Ca2NiZn3Ga4 [P-4m2]
functional: DFT (r2SCAN)
ratio of absorption cross-section to particle volume for a small sphere suspended in water at wavelengths of 400 to 700 nm: 19 μm²/μm³
ratio of absorption cross-section to particle volume for a small sphere suspended in water at wavelengths of 700 to 1350 nm: 5.1 μm²/μm³

CaH2P2O7 (calcium dihydrogen pyrophosphate) [C2/c], vacancy on the H sublattice
functional: r2SCAN with HSE06 band edges
remark: further charges may be stable
zero-phonon energy for electron capture at a centre of charge 0: 5.87 eV
reorganisation energy λ for electron capture by a centre of charge 0: 1.50 eV
mean energy of the phonons coupled to electron capture by a center of charge 0: 98 meV
lower bound on the Huang–Rhys factor S for electron capture in charge state 0: 15.3
classical ΔEb for nonradiative electron capture at charge 0: 3.18 eV
PL peak position for radiative electron capture by the 0 charge state: 4.37 eV

NaHg2I5 [P1]
functional: r2SCAN+rVV10
mercury 5d occupation number per atom: 10
Hg 5d-band center vs. VBM (occupied states): -6.29 eV
iodine 5p occupation number per atom: 5.5
I 5p-band center vs. VBM (occupied states): -1.49 eV

ilmenite-type CuVO3 [R-3], H in an interstitial position
functional: r2SCAN with HSE06 band edges
PL band width W(300 K) for hole capture by the 0 state: 0.30 eV